compound, symmetry, theory, volume [Å³/atom]
trigonal Cd3Mg3S2Se4, P3m1, PET-OMat-S (machine-learned potential), 27